{"formula": "GeTaF7", "sg": "P2_1", "xc": "r2SCAN", "powder d [pm/V]": 0.92, "largest d with pump and harmonic polarised alike [pm/V]": 2.12, "Miller ratio [pm/V]": 0.163}